## SnMnSrBaO6 [P3m1]
PBE results
remark: another spin order may be lower
total spin moment: 3.0 μB/formula unit

## Fe2MgB2 [I4/mmm]
r2SCAN results
remark: not the ground state
total spin moment: 2.86 μB/formula unit

## CoPt4Fe3 [I4/mmm]
v2-sregTM results
remark: not the ground state; doubtful: the cells may be in different spin or electronic states, so their differences needn't come from the stated change
total spin moment: 10.17 μB/formula unit

## ZrCrF6 [I4/mmm]
r²SCAN+U results
total spin moment: 0.00 μB/formula unit

## Fe2WB3 [Amm2]
PBE results
remark: another spin order may be lower
total spin moment: 3.05 μB/formula unit

## AlV2C MAX phase
r²SCAN+rVV10 results
total spin moment: 0.00 μB/formula unit

## chalcopyrite ZnSiAs2 [I-42d]
r²SCAN+D4 results
total spin moment: 0.00 μB/formula unit

## BeMgF4 [I4_1/amd]
r2SCAN results
total spin moment: 0.00 μB/formula unit

## tetragonal TiSrO3 [I4/mcm]
rev-vdW-DF2 results
total spin moment: 0.00 μB/formula unit

## ilmenite NiTiO3 [R-3]
r²SCAN+U results
total spin moment: 0.00 μB/formula unit

## CrMnLi2Se4 [P2/m]
r2SCAN results
total spin moment: 7.00 μB/formula unit

## Bi5Y6Te7 [C222]
r²SCAN+rVV10 results
total spin moment: 0.00 μB/formula unit

## RbCrS2O8 [P-3]
r²SCAN+U results
remark: the magnetic order is undecided
total spin moment: 3.0 μB/formula unit

## Mn2La4Ca2ON [I4/mmm]
TPSS results
remark: another spin order may be lower
total spin moment: 7.54 μB/formula unit

## Cd3Mn3O8 [C2/m]
LDA results
remark: another spin order may be lower
total spin moment: 10.66 μB/formula unit

## Al6Fe5Mn [Cmmm]
r2SCAN results
total spin moment: 0.47 μB/formula unit

## WFe2Pb3O9 [P-3m1]
PBE+U results
total spin moment: 0.00 μB/formula unit

## Rh5Mn [Cmmm]
PBEsol results
total spin moment: 1.87 μB/formula unit

## SnCuPt2 [I4/mmm]
r2SCAN results
total spin moment: 0.00 μB/formula unit

## TiZrMn2O6 [R3]
HSE06 results
total spin moment: 0.00 μB/formula unit

## MnSF [P3m1]
LDA (VWN) results
remark: not the ground state
total spin moment: 3.96 μB/formula unit

## C9H9CuNO2S [P-1]
r²SCAN+rVV10 results
total spin moment: 0.00 μB/formula unit

## RhYO3 [Pnma]
r²SCAN+rVV10 results
total spin moment: 0.00 μB/formula unit

## ZrCa2O3 [Pm]
r2SCAN results
total spin moment: 0.00 μB/formula unit

## CdCo2Sc3 [P4/mmm]
r2SCAN results
total spin moment: 0.00 μB/formula unit

## SnRhRuLu [F-43m]
r2SCAN results
total spin moment: 0.00 μB/formula unit

## Fe3Ba3O8 [Amm2]
r²SCAN+U results
total spin moment: 4.00 μB/formula unit

## PdCs2S [Cmcm]
HSE06 results
total spin moment: 0.00 μB/formula unit

## FeCu [R-3m]
PBEsol results
remark: another spin order may be lower
total spin moment: 2.33 μB/formula unit

## Al6FeGe2 [P-62m]
r2SCAN results
remark: the magnetic order is undecided
total spin moment: 0.00 μB/formula unit

## ZnCu2SiS4 [Pmn2_1]
r2SCAN results
total spin moment: 0.00 μB/formula unit

## ReSeTe [P-6m2]
PBE+D3(BJ) results
total spin moment: 0.26 μB/formula unit